Crystal  Symmetry  Theory  Remark  Net magnetic moment [μB/formula unit]
rhombohedral BaYMg17  R3m  LDA  -  0.00
trigonal BaNiZnCl6  P312  PBEsol+SOC  another spin order may be lower  2.00
monoclinic copper metavanadate  P2_1/c  r2SCAN+U  -  0.00
trigonal SnTaVS6  P-31m  TM  not the ground state  1.11
L12 trinickel aluminide  -  r²SCAN  -  0.92
rhombohedral Mn3C2  R-3c  r²SCAN  -  6.77
monoclinic TlSO3Cl  P2_1/m  rev-vdW-DF2  -  0.00
rhombohedral Ba2Pd  R-3m  r²SCAN  -  0.00
Sr2MnBr6  R-3  HSE06  another spin order may be lower  5.00
tetragonal CaIrFeGe2  I-4m2  r²SCAN  other calculations of this phase find no net moment  2.70
trigonal manganese chloride  P-3m1  rev-vdW-DF2  not the ground state  5.00
cubic CoNi3H  Pm-3m  r²SCAN  -  0.00